DFT results

SrAs₂O₆ (P3̄1m, #162)
functional: r2SCAN
total magnetic moment: 0.00 μB per formula unit

LaPrHo2Sb2Se2 (I4/mmm)
functional: r2SCAN
remark: 4f moments left out
total magnetic moment: 0.00 μB per formula unit